Calculated properties

Cu₃PtCo₃ (space group Imm2) | EAM (force field) (remark: without LO-TO splitting) | ω_max(Γ) 292 1/cm